{"formula": "ordered Sn₀.₅Si₀.₁₂₅Ge₀.₃₇₅", "sg": "No. 8", "case": "+0.5% uniaxial strain parallel to [001]", "xc": "DFT (r2SCAN)", "distance from tin to the furthest atom in its first coordination sphere [angstrom]": 2.847, "average transverse strain [%]": -0.103}